Calculated properties

MgCdZn2O4 (space group Amm2) was studied in PBEsol+D3, where its volume of the unit cell equals 212.0 Å³ and its number of formula units Z equals 2.
Within r2SCAN, W3TeS5 (space group R3m, No. 160) is found to have a unit-cell volume (hexagonal axes, 27 atoms) of 544.3 Å³.
Within HSE06, RbBO2 (rubidium metaborate) (space group R-3c, No. 167) is found to have a volume of the unit cell (hexagonal axes, Z = 18) of 1197 Å³.
YPd3Pt2 (space group R-3m, No. 166) was studied in r2SCAN, where its unit cell volume (hexagonal axes) equals 591.8 Å³ and its number of formula units Z equals 6.